Computed values

According to DFT-r2SCAN, ZnAl₂Se₂S₂ in C2, #5 has a depth of the self-trapped hole's level of 0.98 eV and a hole self-trapping energy of 0.21 eV.